Simulation summary

We ran SevenNet-0 (machine-learned potential) on Al4GaN5 (space group No. 71) and found that its cell volume V (20 atoms) is 170.8 Å³. We ran r2SCAN on GdTa3O6 (space group No. 182) and found that its cell volume V is 258.4 Å³ and its number of atoms in the cell is 20. When SrLaPt2Ge6 (space group Amm2) is calculated with PBEsol, the cell volume V (20 atoms) is 400.6 Å³ and the volume per atom is 20.03 Å³. When rutile (TiO2) is calculated with SCAN, the cell volume V is 62.44 Å³ and the number of formula units Z is 2. When PtCu4Ag (space group No. 12) is calculated with EAM (force field) (remark: doubtful: it relaxed to a cell whose proportions differ from the given one's by over 8%), the cell volume V (12 atoms) is 157.0 Å³ and the volume per atom is 13.09 Å³. We ran r2SCAN on K3Sc2PaS6 (space group No. 12) and found that its cell volume V is 582.2 Å³ and its number of atoms in the cell is 24. We ran r2SCAN+rVV10 on C7H6BNO2 (space group No. 14) and found that its cell volume V (Z = 4) is 649.4 Å³. We ran HSE06 on Ba2NBr (space group R-3m) and found that its cell volume V (hexagonal axes, 12 atoms) is 351.2 Å³ and its volume per atom is 29.27 Å³. We ran r2SCAN on Ta2Ti2CN3 (space group No. 156) and found that its cell volume V (Z = 1) is 84.12 Å³. When Hg2O (space group No. 224) is calculated with PBE, the cell volume V is 147.9 Å³, the number of atoms in the cell is 6 and the volume per atom is 24.65 Å³. We ran Tersoff (force field) on ST12 Ge and found that its cell volume V is 261.4 Å³ and its number of atoms in the cell is 12. We ran r2SCAN+U on Mn2O3 (space group No. 15) and found that its cell volume V (20 atoms) is 207.6 Å³. We ran LDA on SrZnOS (space group No. 63) and found that its cell volume V (16 atoms) is 265.6 Å³. We ran MACE-MPA-0 (machine-learned potential) on Hf3C2N (space group No. 139) and found that its cell volume V (Z = 2) is 145.9 Å³ and its volume per atom is 12.16 Å³. We ran r2SCAN on CdSbSe2I (space group No. 12) and found that its cell volume V (20 atoms) is 594.4 Å³. We ran r2SCAN on Rb3Pr2NdO6 (space group No. 12) and found that its cell volume V (24 atoms) is 460.1 Å³. We ran PBEsol on RhNiSi4 (space group No. 12) and found that its cell volume V is 168.6 Å³ and its number of atoms in the cell is 12. When HfSn3S7Se (space group No. 156) is calculated with rVV10, the cell volume V is 286.0 Å³ and the number of atoms in the cell is 12. We ran PET-OMat-S (machine-learned potential) on IrCo3Ni2 (space group No. 156) and found that its cell volume V (Z = 1) is 70.26 Å³. When KNaPdC2 (space group P3m1) is calculated with r2SCAN, the cell volume V (Z = 1) is 106.8 Å³. We ran EAM (force field) on Pd5Ag4 (space group No. 139) and found that its cell volume V is 281.1 Å³ and its number of formula units Z is 2. We ran r2SCAN on Zr3VN (space group No. 12) and found that its cell volume V (Z = 4) is 355.7 Å³. When Sn6Ge2TeSe7 (space group No. 139) is calculated with r2SCAN, the cell volume V is 849.7 Å³ and the number of formula units Z is 2. When LaGeS (space group No. 129) is calculated with HSE06, the cell volume V (Z = 2) is 144.7 Å³.